Computed values

MACE-MPA-0 (machine-learned potential) predicts that L12 AlPt₃ has a cell volume V (Z = 1) of 60.38 Å³ and a volume per atom of 15.09 Å³.

r2SCAN+rVV10 predicts that C14H13CuN2O6P (P-1) has a unit-cell volume (74 atoms) of 691.2 Å³ and a volume per atom of 9.340 Å³.

SCAN predicts that B2 RuTa (Pm-3m) has a cell volume of 30.98 Å³ and a number of atoms in the cell of 2.

DFT-r2SCAN predicts that theta-Al₂O₃ has a unit-cell volume of 187.2 Å³ and a number of atoms in the cell of 20.

r2SCAN+D4 gives isoferroplatinum (FePt₃) a cell volume V of 58.16 Å³, a number of formula units Z of 1 and a volume per atom of 14.54 Å³.

DFT-r2SCAN predicts that monoclinic Sr₂CdIrO₆ (C2/m) has a unit cell volume (20 atoms) of 271.4 Å³.

DFT-PBEsol gives NaAgS (Cmme) a cell volume (Z = 4) of 282.2 Å³.

DFT-r2SCAN gives monoclinic NiFe₂Se₄ (C2/m) (remark: doubtful) a unit cell volume (Z = 2) of 248.7 Å³ and a volume per atom of 17.77 Å³.

DFT-r2SCAN predicts that NaAg3Zn2Si2Se8 (P-4) has a unit cell volume of 391.7 Å³ and a number of formula units Z of 1.

DFT-r2SCAN gives tetragonal Sc₂OsPb (P4/mmm) a conventional cell volume of 83.04 Å³ and a number of atoms in the cell of 4.

DFT (LDA) predicts that Al2Ru (Fm-3m) has a unit cell volume of 191.9 Å³ and a number of formula units Z of 4.

r2SCAN+rVV10 gives monoclinic C₈H₁₀K₂N₂Zn (C2/c) a unit cell volume of 1202 Å³ and a number of atoms in the cell of 92.

r2SCAN+rVV10 gives trigonal Cs₆RbTlO₄ (P3m1) a cell volume (Z = 1) of 370.8 Å³.

r2SCAN+D3 predicts that monoclinic CsSbAsF₇ (P2₁) has a cell volume V of 378.0 Å³ and a number of atoms in the cell of 20.

DFT-r2SCAN predicts that tetragonal Lu₁₂Mg₃Ni₂ (I4/mmm) has a unit cell volume of 867.0 Å³ and a number of atoms in the cell of 34.

DFT-PBEsol predicts that rhombohedral Mg₂CdZn₃O₆ (R3) has a volume of the conventional unit cell (hexagonal axes, Z = 3) of 448.4 Å³.

HSE06+D3 gives tetragonal GaHF₂ (I4mm) a unit cell volume (8 atoms) of 114.3 Å³.

DFT-r2SCAN predicts that monoclinic Mg₂ZnO₃ (P2₁/m) has a cell volume (Z = 2) of 113.0 Å³.

DFT-PBEsol gives tetragonal WMoGeSi₃ (P4mm) a unit cell volume of 82.48 Å³ and a number of formula units Z of 1.

HISS+SOC gives Mg2GaSn (I4/mmm) a conventional cell volume of 169.1 Å³, a number of atoms in the cell of 8 and a volume per atom of 21.14 Å³.

HISS gives monoclinic Si₃Ge (C2/m) a unit cell volume of 327.5 Å³ and a number of formula units Z of 4.

DFT-HSE06 gives orthorhombic HfZrNi₃ (Cmc2₁) a unit cell volume of 300.5 Å³, a number of atoms in the cell of 20 and a volume per atom of 15.03 Å³.

MACE-MPA-0 (machine-learned potential) predicts that trigonal Au₃Cu₃Sn₅In (P3m1) has a unit-cell volume of 259.1 Å³, a number of formula units Z of 1 and a volume per atom of 21.59 Å³.

DFT-r2SCAN predicts that tetragonal TiCo₂Ir (P4/mmm) has a unit cell volume (Z = 1) of 51.08 Å³ and a volume per atom of 12.77 Å³.

DFT-r2SCAN predicts that hexagonal PbLaBi₃Si₃O₁₃ (P6₃) has a unit cell volume (42 atoms) of 598.1 Å³.

DFT-r2SCAN gives hexagonal FeAm₄OS₆ (P6₃mc) a unit cell volume (Z = 2) of 488.6 Å³.

DFT-r2SCAN gives hexagonal TaV₂ (P6₃/mmc) a unit-cell volume of 178.9 Å³, a number of formula units Z of 4 and a volume per atom of 14.91 Å³.

DFT-PBE gives trigonal Ga₂InBi₃ (P3̄m1) a unit cell volume of 170.6 Å³, a number of formula units Z of 1 and a volume per atom of 28.43 Å³.

SevenNet-l3i5 (machine-learned potential) predicts that trigonal Ru₃Ir₂Ni (P3m1) has a unit-cell volume (Z = 1) of 84.00 Å³.

MACE-MPA-0 (machine-learned potential) gives Au2ZnGeS4 (I-42m) a volume of the unit cell of 348.8 Å³ and a number of atoms in the cell of 16.

DFT-r2SCAN gives trigonal Mg₄CdS₅ (P3m1) a unit cell volume (20 atoms) of 464.4 Å³.

r2SCAN+D3(BJ)-ATM predicts that orthorhombic InSbTe₃ (Cmc2₁) has a conventional cell volume of 656.0 Å³ and a number of atoms in the cell of 20.